First-principles data

NiMnPd$_{6}$S$_{8}$ [P2/m] | DFT (PBEsol) | unit cell volume (Z = 1) 265.6 Å³
ZrCu$_{2}$BeS$_{4}$ [I$\bar{4}$2m] | r2SCAN meta-GGA | unit cell volume 293.7 Å³ | number of formula units Z 2
MnLa$_{2}$SrO$_{6}$ [P2$_{1}$/c] | r2SCAN+U | unit cell volume 279.4 Å³ | number of formula units Z 2
Al$_{3}$Fe$_{11}$La$_{6}$ [I4cm] | r2SCAN meta-GGA | unit cell volume 1626 Å³ | number of formula units Z 4
CrWO$_{6}$H$_{3}$ [R3] | r2SCAN meta-GGA | unit cell volume (hexagonal axes) 315.5 Å³ | number of formula units Z 3
Si$_{5}$C$_{2}$Ge$_{3}$ [R3m] | MACE-MPA-0 (machine-learned potential) | unit cell volume (hexagonal axes) 500.8 Å³ | number of formula units Z 3
Sr2BiNbO6 [C2/m] | r2SCAN+rVV10 | unit cell volume 292.7 Å³ | number of atoms in the cell 20
ZnMg$_{2}$GeO$_{4}$ [C2/m] | DFT (PBEsol) | unit cell volume (Z = 2) 166.8 Å³ | volume per atom 10.42 Å³
orthorhombic barium diiodide | optB88-vdW | unit cell volume 504.2 Å³ | number of atoms in the cell 12 | volume per atom 42.02 Å³
K2Na2STe [P4mm] | r2SCAN meta-GGA | unit cell volume 181.9 Å³ | number of formula units Z 1
Al3PAsSb [P3m1] | PET-MAD-S 1.6 (machine-learned potential) | unit cell volume 145.0 Å³ | number of formula units Z 1
CsCl-type OsZr | SCAN | unit cell volume (2 atoms) 34.58 Å³
MnSnN2 [P3m1] | rev-vdW-DF2 | unit cell volume (Z = 1) 58.84 Å³
Mg2Zn3O5 [Imm2] | AM05 | unit cell volume 239.8 Å³ | number of formula units Z 2
TaLaSr$_{2}$N$_{4}$ [Pmn2$_{1}$] | r2SCAN meta-GGA | unit cell volume (16 atoms) 312.3 Å³
W$_{3}$Cu [Fm$\bar{3}$m] | EAM (force field) | unit cell volume (Z = 4) 245.3 Å³
Mg$_{3}$SiPN$_{5}$ [P2$_{1}$] | r2SCAN+rVV10 | unit cell volume 427.6 Å³ | number of atoms in the cell 40
Ga$_{3}$Ti$_{4}$ [P6/mmm] | SevenNet-0 (machine-learned potential) | unit cell volume (Z = 1) 115.3 Å³
Ti5SiMo2Ru4 [I4/mmm] | DFT (PBEsol) | unit cell volume 340.1 Å³ | number of formula units Z 2
FeCoAl4 [F222] | r2SCAN meta-GGA | unit cell volume (Z = 4) 306.7 Å³
ZnCu$_{2}$ [I4/mmm] | PET-OMAD-S (machine-learned potential) | unit cell volume 71.77 Å³ | number of formula units Z 2 | volume per atom 11.96 Å³
Bi$_{2}$HgCdAs$_{2}$ [Pm] | optB86b-vdW | unit cell volume 163.0 Å³ | number of formula units Z 1
rock-salt scandium(III) nitride [Fm$\bar{3}$m] | revTPSS | unit cell volume 91.12 Å³ | number of atoms in the cell 8
AuCuO$_{2}$ [R$\bar{3}$m] | DFT (PBEsol) | unit cell volume (hexagonal axes, 12 atoms) 168.1 Å³